Calculated properties

Q: What does r2SCAN+rVV10 give for TlCdBr2Cl in P4/mmm?
A: The size of the Br NMR quadrupolar coupling C_Q is 161 MHz, the highest pure quadrupole resonance frequency of bromine is 80.8 MHz, the Cl-site V_zz is 12.9 ×10²¹ V/m², the electric field gradient asymmetry η at the chlorine nucleus is 0.00, the size of the Cl NMR quadrupolar coupling C_Q is 25.6 MHz and the highest pure quadrupole resonance frequency of chlorine is 12.8 MHz.

Task: estimate the r2SCAN result for MnZn in P4/nmm.
Answer: size of the Zn NMR quadrupolar coupling C_Q 0.175 MHz and highest pure quadrupole resonance frequency of zinc 0.052 MHz

Q: What does r2SCAN give for Sc3MgNi in P21/m?
A: The size of the Ni NMR quadrupolar coupling C_Q is 36.1 MHz and the highest pure quadrupole resonance frequency of nickel is 18.7 MHz.

Task: estimate the r2SCAN result for BaRhAsO6 in P312.
Answer: size of the O NMR quadrupolar coupling C_Q 5.17 MHz and highest pure quadrupole resonance frequency of oxygen 1.37 MHz

Task: estimate the r2SCAN+rVV10 result for Rb2OsI2Br4 in Fmmm.
Answer: size of the I NMR quadrupolar coupling C_Q 928 MHz and highest pure quadrupole resonance frequency of iodine 276 MHz

Task: estimate the r2SCAN+rVV10 result for La2GaAs in Cmcm.
Answer: size of the As NMR quadrupolar coupling C_Q 8.55 MHz and highest pure quadrupole resonance frequency of arsenic 4.39 MHz

Q: What does r2SCAN+U give for orthorhombic beta-NaVO(PO4)?
A: The size of the V NMR quadrupolar coupling C_Q is 6.81 MHz, the highest pure quadrupole resonance frequency of vanadium is 1.45 MHz, the P-site V_zz is 0.77 ×10²¹ V/m² and the electric field gradient asymmetry η at the phosphorus nucleus is 0.62.

Task: estimate the r2SCAN+rVV10 result for BaSr2GeO in P4/mmm.
Answer: size of the Sr NMR quadrupolar coupling C_Q 66.9 MHz, highest pure quadrupole resonance frequency of strontium 11.2 MHz, Ge-site V_zz 4.55 ×10²¹ V/m², electric field gradient asymmetry η at the germanium nucleus 0.00, size of the Ge NMR quadrupolar coupling C_Q 21.6 MHz and highest pure quadrupole resonance frequency of germanium 3.59 MHz

Task: estimate the r2SCAN result for ScTaFe2 in P4/mmm.
Answer: size of the Ta NMR quadrupolar coupling C_Q 687 MHz, highest pure quadrupole resonance frequency of tantalum 147 MHz, Fe-site V_zz -0.25 ×10²¹ V/m² and electric field gradient asymmetry η at the iron nucleus 0.00

Q: What does r2SCAN+rVV10 give for BaMgSnAs2 in Cmc21?
A: The size of the Mg NMR quadrupolar coupling C_Q is 2.06 MHz, the highest pure quadrupole resonance frequency of magnesium is 0.610 MHz, the Sn-site V_zz is -15.5 ×10²¹ V/m² and the electric field gradient asymmetry η at the tin nucleus is 0.26.

Q: What does r2SCAN give for Hf2Co2Al in Cmmm?
A: The size of the Co NMR quadrupolar coupling C_Q is 70.8 MHz, the highest pure quadrupole resonance frequency of cobalt is 14.9 MHz, the Al-site V_zz is -4.78 ×10²¹ V/m², the electric field gradient asymmetry η at the aluminum nucleus is 0.46, the size of the Al NMR quadrupolar coupling C_Q is 17.0 MHz and the highest pure quadrupole resonance frequency of aluminum is 4.90 MHz.

Q: What does r2SCAN give for Ba2NdSbO6 in R-3?
A: The size of the Sb NMR quadrupolar coupling C_Q is 2.50 MHz, the highest pure quadrupole resonance frequency of antimony is 0.751 MHz, the O-site V_zz is 6.27 ×10²¹ V/m², the electric field gradient asymmetry η at the oxygen nucleus is 0.11, the size of the O NMR quadrupolar coupling C_Q is 3.88 MHz and the highest pure quadrupole resonance frequency of oxygen is 1.16 MHz.

Q: What does r2SCAN give for NaSbP2S6 in P21?
A: The size of the Sb NMR quadrupolar coupling C_Q is 239 MHz and the highest pure quadrupole resonance frequency of antimony is 71.6 MHz.

Task: estimate the r2SCAN+rVV10 result for Ca2Sc2Bi2P in I4/mmm.
Answer: size of the Sc NMR quadrupolar coupling C_Q 50.7 MHz, highest pure quadrupole resonance frequency of scandium 10.8 MHz, Bi-site V_zz -13.1 ×10²¹ V/m², electric field gradient asymmetry η at the bismuth nucleus 0.00, size of the Bi NMR quadrupolar coupling C_Q 133 MHz and highest pure quadrupole resonance frequency of bismuth 22.2 MHz

Q: What does r2SCAN give for MgCoRh2N in P4/mmm?
A: The size of the Co NMR quadrupolar coupling C_Q is 40.3 MHz, the highest pure quadrupole resonance frequency of cobalt is 8.49 MHz, the Rh-site V_zz is 4.54 ×10²¹ V/m², the electric field gradient asymmetry η at the rhodium nucleus is 0.23, the N-site V_zz is -1.87 ×10²¹ V/m² and the electric field gradient asymmetry η at the nitrogen nucleus is 0.28.

Task: estimate the r2SCAN result for Y2Zn2InAl in Cm.
Answer: size of the Al NMR quadrupolar coupling C_Q 8.67 MHz and highest pure quadrupole resonance frequency of aluminum 2.60 MHz

Q: What does r2SCAN give for CaGa2S4 in Cccm?
A: The size of the Ga NMR quadrupolar coupling C_Q is 15.3 MHz and the highest pure quadrupole resonance frequency of gallium is 7.93 MHz.

Task: estimate the r2SCAN result for HfZrNi2 in Amm2.
Answer: size of the Zr NMR quadrupolar coupling C_Q 11.7 MHz and highest pure quadrupole resonance frequency of zirconium 3.15 MHz

Task: estimate the r2SCAN+U+rVV10 result for Rb3NaCo2Br8 in P-3m1.
Answer: size of the Co NMR quadrupolar coupling C_Q 8.09 MHz and highest pure quadrupole resonance frequency of cobalt 1.73 MHz

Task: estimate the r2SCAN+rVV10 result for CsCuZnSe2 in Cmme.
Answer: size of the Cu NMR quadrupolar coupling C_Q 52.2 MHz, highest pure quadrupole resonance frequency of copper 26.5 MHz, Zn-site V_zz 1.02 ×10²¹ V/m², electric field gradient asymmetry η at the zinc nucleus 0.11, size of the Zn NMR quadrupolar coupling C_Q 3.01 MHz and highest pure quadrupole resonance frequency of zinc 0.900 MHz

Q: What does r2SCAN give for CaZnPb in P63/mmc?
A: The size of the Zn NMR quadrupolar coupling C_Q is 23.1 MHz, the highest pure quadrupole resonance frequency of zinc is 6.92 MHz, the Pb-site V_zz is -12.2 ×10²¹ V/m² and the electric field gradient asymmetry η at the lead nucleus is 0.00.

Task: estimate the r2SCAN result for Sr2GaSbO6 in P21/c.
Answer: size of the Ga NMR quadrupolar coupling C_Q 1.83 MHz, highest pure quadrupole resonance frequency of gallium 1.02 MHz, Sb-site V_zz 0.39 ×10²¹ V/m², electric field gradient asymmetry η at the antimony nucleus 0.51, size of the Sb NMR quadrupolar coupling C_Q 5.08 MHz and highest pure quadrupole resonance frequency of antimony 1.46 MHz

Task: estimate the r2SCAN+U result for Tl2FeCrF6 in I4/mmm.
Answer: size of the Cr NMR quadrupolar coupling C_Q 13.1 MHz and highest pure quadrupole resonance frequency of chromium 6.56 MHz

Q: What does r2SCAN+rVV10 give for K3CuTe2 in R-3c?
A: The size of the Cu NMR quadrupolar coupling C_Q is 46.5 MHz, the highest pure quadrupole resonance frequency of copper is 23.2 MHz, the Te-site V_zz is 14.2 ×10²¹ V/m² and the electric field gradient asymmetry η at the tellurium nucleus is 0.00.

Task: estimate the r2SCAN+U+rVV10 result for Rb2MnBrCl5 in I4mm.
Answer: size of the Mn NMR quadrupolar coupling C_Q 2.23 MHz, highest pure quadrupole resonance frequency of manganese 0.669 MHz, Br-site V_zz 45.5 ×10²¹ V/m², electric field gradient asymmetry η at the bromine nucleus 0.00, size of the Br NMR quadrupolar coupling C_Q 340 MHz and highest pure quadrupole resonance frequency of bromine 170 MHz

Q: What does r2SCAN give for Sc12Ni6Au in Im-3?
A: The size of the Ni NMR quadrupolar coupling C_Q is 25.4 MHz, the highest pure quadrupole resonance frequency of nickel is 14.0 MHz and the Au-site V_zz is 0.00 ×10²¹ V/m².

Q: What does r2SCAN+rVV10 give for CeHBrCl in P63mc?
A: The size of the Br NMR quadrupolar coupling C_Q is 16.5 MHz, the highest pure quadrupole resonance frequency of bromine is 8.27 MHz, the Cl-site V_zz is -0.24 ×10²¹ V/m², the electric field gradient asymmetry η at the chlorine nucleus is 0.18, the size of the Cl NMR quadrupolar coupling C_Q is 0.475 MHz and the highest pure quadrupole resonance frequency of chlorine is 0.239 MHz.

Task: estimate the r2SCAN+U result for GaZrMoO6 in P42nm.
Answer: size of the Zr NMR quadrupolar coupling C_Q 37.2 MHz, highest pure quadrupole resonance frequency of zirconium 10.6 MHz, Mo-site V_zz 6.67 ×10²¹ V/m², electric field gradient asymmetry η at the molybdenum nucleus 0.81, size of the Mo NMR quadrupolar coupling C_Q 3.55 MHz and highest pure quadrupole resonance frequency of molybdenum 0.968 MHz

Task: estimate the r2SCAN result for CaLaNiCu in Amm2.
Answer: size of the La NMR quadrupolar coupling C_Q 20.8 MHz, highest pure quadrupole resonance frequency of lanthanum 4.36 MHz, Ni-site V_zz 4.27 ×10²¹ V/m², electric field gradient asymmetry η at the nickel nucleus 0.68, size of the Ni NMR quadrupolar coupling C_Q 16.7 MHz and highest pure quadrupole resonance frequency of nickel 8.99 MHz

Q: What does r2SCAN give for Cd2OS in Pnma?
A: The size of the S NMR quadrupolar coupling C_Q is 5.72 MHz and the highest pure quadrupole resonance frequency of sulfur is 2.86 MHz.

Q: What does r2SCAN+rVV10 give for C3H8NO6PZn in P21/c?
A: The size of the Zn NMR quadrupolar coupling C_Q is 10.3 MHz, the highest pure quadrupole resonance frequency of zinc is 3.06 MHz, the P-site V_zz is 2.79 ×10²¹ V/m² and the electric field gradient asymmetry η at the phosphorus nucleus is 0.56.

Task: estimate the r2SCAN+rVV10 result for Y2Sc2BiSb in I4mm.
Answer: size of the Bi NMR quadrupolar coupling C_Q 69.2 MHz, highest pure quadrupole resonance frequency of bismuth 11.5 MHz, Sb-site V_zz 1.23 ×10²¹ V/m², electric field gradient asymmetry η at the antimony nucleus 0.00, size of the Sb NMR quadrupolar coupling C_Q 16.1 MHz and highest pure quadrupole resonance frequency of antimony 4.83 MHz